First-principles data

Within r²SCAN+rVV10, cubic K₃SbTe₃ [P2₁3, No. 198] is found to have a heat of formation of -0.93 eV atom⁻¹. AuYS2 [P3m1] was studied in PBE, where its unit cell dimension a equals 4.462 Å, its c-axis length equals 5.725 Å, its density equals 5.886 g/cm3, its avg. NN distance r_NN equals 2.583 Å and its average bond length from S to its 4 closest atoms equals 2.642 Å. monoclinic LuWSe₂Br₃ [C2, No. 5] was studied in r²SCAN+rVV10, where its density equals 6.51 g/cm3, its signed distance to the hull of all other phases (positive above) equals 18 meV atom⁻¹ and its cohesive energy equals 4.69 eV atom⁻¹. Within r²SCAN+rVV10, Eu2SBr2 [P-3m1] is found to have a density of 5.38 g/cm3, a signed distance to the hull of all other phases (positive above) of 56 meV atom⁻¹ and a cohesive energy of 4.51 eV atom⁻¹. Within r2SCAN, cubic Au₂Pb [Fd-3m, No. 227] is found to have a magnetic moment per atom of 0.00 μB/atom. Experiment gives unstrained SiC (2H, P63mc) a band gap of 3.33 eV. Within HSE06@PBE, 2H-SiC [P63mc] (+0.5% biaxial strain in the (10-10) plane) is found to have a calculated electronic band gap of 3.16 eV. rhombohedral InAl₃Sb₄ [R3m, No. 160] was studied in PET-OMAD-S (machine-learned potential), where its bulk elastic modulus equals 49 GPa. Ca3Sc2Si3O12 [Ia-3d] was studied in DD-r²SCANH, where its calculated electronic band gap equals 7.64 eV. RbLi3BeO3 [P21] was studied in HSE06, where its calculated direct gap E_g^dir equals 6.14 eV. RuRh3As12 [R-3] was studied in a learned potential, quasi-harmonic to first order, on a structure that the potential relaxed and DFT didn't, where its linear thermal expansion coefficient α_c at 300 K calculated with a machine learning interatomic potential equals 6.4 ppm/K. rhombohedral BaHfCl₆ [R-3, No. 148] was studied in PBE, where its magnetic moment per atom equals 0.00 μB/atom. Within PBEsol, tetragonal ruthenium dioxide [P4₂/mnm, No. 136] is found to have an elastic stiffness coefficient c33 of 579.0 GPa, an elastic stiffness coefficient c44 of 115.5 GPa and a Poisson's ratio from the Hill-averaged bulk and shear moduli of 0.347.